{"compound": "tetragonal Ag2LiZn", "space_group": "#123", "method": "DFT-PBEsol", "cell volume V (Z = 1) [Å³]": 59.76}
{"compound": "cubic Sr2TiMnO6", "space_group": "#225", "method": "MACE-MPA-0 (machine-learned potential)", "remark": "not the ground state", "conventional cell volume (40 atoms) [Å³]": 474.5}
{"compound": "TeMoO6", "space_group": "P4/mmm", "method": "DFT-PBEsol", "unit cell volume [Å³]": 108.7, "number of atoms in the cell": 8}
{"compound": "Ta3W2Ni", "space_group": "P4/mmm", "method": "SevenNet-l3i5 (machine-learned potential)", "unit-cell volume [Å³]": 97.76, "number of atoms in the cell": 6}
{"compound": "cubic TlSbO3", "space_group": "#227", "method": "r2SCAN+rVV10", "volume of the unit cell (80 atoms) [Å³]": 1182}
{"compound": "trigonal LiSrGaH6", "space_group": "#163", "method": "r2SCAN+rVV10", "cell volume (18 atoms) [Å³]": 203.8, "volume per atom [Å³]": 11.32}
{"compound": "tetragonal SrAcH5", "space_group": "#109", "method": "DFT (r2SCAN)", "unit cell volume (Z = 4) [Å³]": 395.4}
{"compound": "YGaAl2O6", "space_group": "R32", "method": "MACE-MPA-0 (machine-learned potential)", "volume of the unit cell (hexagonal axes) [Å³]": 301.4, "number of atoms in the cell": 30}
{"compound": "triclinic ReF4", "space_group": "#2", "method": "DFT (r2SCAN)", "volume of the unit cell [Å³]": 221.4, "number of formula units Z": 3}
{"compound": "cubic Hf4Si3Ge", "space_group": "#221", "method": "PET-OMAD-S (machine-learned potential)", "volume of the conventional unit cell [Å³]": 149.9, "number of formula units Z": 1, "volume per atom [Å³]": 18.73}
{"compound": "rhombohedral TlFeF6", "space_group": "#148", "method": "r2SCAN+U", "conventional cell volume (hexagonal axes, Z = 3) [Å³]": 334.1, "volume per atom [Å³]": 13.92}
{"compound": "rhombohedral Rb4CdP2", "space_group": "#166", "method": "r2SCAN-L", "unit cell volume (hexagonal axes, Z = 3) [Å³]": 838.4}
{"compound": "monoclinic LiLaAu2Zn2", "space_group": "#12", "method": "DFT-PBEsol", "volume of the unit cell (12 atoms) [Å³]": 230.8, "volume per atom [Å³]": 19.24}
{"compound": "Pd6Cu2Ge", "space_group": "P-62m", "method": "DFT-PBEsol", "conventional cell volume [Å³]": 125.1, "number of formula units Z": 1}
{"compound": "monoclinic MgZn3O4", "space_group": "#9", "method": "BLYP", "unit cell volume [Å³]": 406.6, "number of formula units Z": 4}
{"compound": "rhombohedral TiZn7", "space_group": "#166", "method": "DFT (r2SCAN)", "volume of the conventional unit cell (hexagonal axes) [Å³]": 348.5, "number of formula units Z": 3}